DFT results

According to r²SCAN, AuCuSeS<sub>3</sub> (P2<sub>1</sub>/m) has a mean Bader charge (Cu) of 0.54 e, a mean Bader charge (Au) of 0.27 e, a mean Bader charge (Se) of -0.28 e and a mean Bader charge (S) of -0.18 e.

According to r²SCAN, AlRh<sub>2</sub>Si (Cmcm) has a mean Bader charge (Rh) of -1.39 e, a mean Bader charge (Al) of 1.96 e and a mean Bader charge (Si) of 0.82 e.

According to r²SCAN, Ag<sub>3</sub>LiCs<sub>2</sub>F<sub>12</sub> (R-3) has a mean Bader charge (Cs) of 0.95 e, a mean Bader charge (Li) of 0.93 e, a mean Bader charge (Ag) of 1.53 e and a mean Bader charge (F) of -0.62 e.

According to r²SCAN, kesterite-type ZnCu<sub>2</sub>GeSe<sub>4</sub> has a mean Bader charge (Cu) of 0.43 e, a mean Bader charge (Zn) of 0.81 e, a mean Bader charge (Ge) of 0.97 e and a mean Bader charge (Se) of -0.66 e.